First-principles data

[r2SCAN meta-GGA] double perovskite Ca₂NiOsO₆: cell volume V (20 atoms) = 225.0 Å³
[DFT (PBEsol)] B2 BeCo: cell volume V (2 atoms) = 16.87 Å³, volume per atom = 8.437 Å³
[r2SCAN meta-GGA] Cu₂GaAlSe₂S₂ in #1: cell volume V (8 atoms) = 160.2 Å³
[DFT (PBE)] CaCuIn₂ in #63: cell volume V = 365.0 Å³, number of atoms in the cell = 16, volume per atom = 22.81 Å³